First-principles data

Crystal; Functional; Conventional cell volume (8 atoms) [Å³]; Volume per atom [Å³]
rock-salt titanium mononitride; MS2; 75.92; 9.490